| formula | symmetry | method | compliances at 0 K (S11 + S12) [1/TPa] | compliances at 0 K (S13) [1/TPa] | compliances at 0 K (S33) [1/TPa] |
|---|---|---|---|---|---|
| θ-CuAl2 | I4/mcm, No. 140 | DFT (r2SCAN) | 4.45 | -1.48 | 6.05 |